hexagonal B<sub>2</sub>NP [P-6m2] / LDA / cell volume V (Z = 1) 47.19 Å³ / volume per atom 11.80 Å³
tetragonal LiAlB<sub>4</sub>H<sub>16</sub> [P-4] / r²SCAN+rVV10 / cell volume V (Z = 1) 171.2 Å³ / volume per atom 7.780 Å³
monoclinic KHF [C2/m] / r²SCAN+rVV10 / unit cell volume 201.5 Å³ / number of formula units Z 4
cubic InRuCoHf [F-43m] / r2SCAN / volume of the unit cell (16 atoms) 254.1 Å³